DFT results

According to r2SCAN + SOC, free holes in HgCu2GeSe2S2 [Fmm2, no. 42] (remark: The undoped crystal's own electrons and holes change the coefficient by 10 μV/K or more up to 10¹⁸ per cm³ at 300 K, up to 10¹⁹ at 600 K and up to 10²⁰ at 900 K, and the second set's often at heavier doping and lower temperature too. Those values, of which some even have their sign reversed, hang on the gap, and on giving electrons and holes the same relaxation time. r2SCAN usually makes a gap too narrow. HSE06 gives these bands a gap of 0.81 eV) has a maximum S²σ/τ at 300 K of 16 ×10¹⁰ W/(m K² s), a maximum S²σ/τ at 600 K of 45 ×10¹⁰ W/(m K² s) and a maximum S²σ/τ at 900 K of 71 ×10¹⁰ W/(m K² s). According to r2SCAN + SOC, free holes in zircon VDyO4 has a maximum S²σ/τ at 300 K of 16 ×10¹⁰ W/(m K² s), a maximum S²σ/τ at 600 K of 40 ×10¹⁰ W/(m K² s) and a maximum S²σ/τ at 900 K of 54 ×10¹⁰ W/(m K² s). At the HSE06 + SOC level, n-type carriers in wurtzite MgSe shows a maximum S²σ/τ at 300 K of 1.9 ×10¹⁰ W/(m K² s), a maximum S²σ/τ at 600 K of 5.2 ×10¹⁰ W/(m K² s) and a maximum S²σ/τ at 900 K of 9.2 ×10¹⁰ W/(m K² s). According to HSE06 + SOC, n-type carriers in WMg2SrN4 [Pmn21, no. 31] has a maximum S²σ/τ at 300 K of 4.2 ×10¹⁰ W/(m K² s), a maximum S²σ/τ at 600 K of 11 ×10¹⁰ W/(m K² s) and a maximum S²σ/τ at 900 K of 19 ×10¹⁰ W/(m K² s). At the HSE06 + SOC level, n-type carriers in BiLaO4 [I41/a, no. 88] shows a maximum S²σ/τ at 300 K of 2.8 ×10¹⁰ W/(m K² s), a maximum S²σ/τ at 600 K of 7.5 ×10¹⁰ W/(m K² s) and a maximum S²σ/τ at 900 K of 13 ×10¹⁰ W/(m K² s). At the r2SCAN + SOC level, n-type carriers in BaSi2O2N2 [Pbcn, no. 60] shows a maximum S²σ/τ at 300 K of 8.1 ×10¹⁰ W/(m K² s), a maximum S²σ/τ at 600 K of 16 ×10¹⁰ W/(m K² s) and a maximum S²σ/τ at 900 K of 24 ×10¹⁰ W/(m K² s). At the HSE06 + SOC level, free holes in In2ZnSeS3 [P1, no. 1] shows a maximum S²σ/τ at 300 K of 10 ×10¹⁰ W/(m K² s), a maximum S²σ/τ at 600 K of 35 ×10¹⁰ W/(m K² s) and a maximum S²σ/τ at 900 K of 60 ×10¹⁰ W/(m K² s). At the r2SCAN + SOC level, electrons in YAgTe2 [P-421m] (remark: The undoped crystal's own electrons and holes change the coefficient by 10 μV/K or more up to 10¹⁸ per cm³ at 900 K, and the second set's often at heavier doping and lower temperature too. Those values hang on the gap, and on giving electrons and holes the same relaxation time. r2SCAN usually makes a gap too narrow. HSE06 gives these bands a gap of 1.38 eV) shows a maximum S²σ/τ at 300 K of 12 ×10¹⁰ W/(m K² s), a maximum S²σ/τ at 600 K of 42 ×10¹⁰ W/(m K² s) and a maximum S²σ/τ at 900 K of 73 ×10¹⁰ W/(m K² s).